Calculated properties

Compound  Space group  Case  Theory  Dissolution energy of praseodymium [eV]  Solution enthalpy ΔH$_{sol}$ of Pr at the solid solubility limit [eV]  Relaxation volume of the Pr solute [Å3]
Mo3N2  R-3m  dilute Pr solute  r²SCAN  1.43  3.62  13.4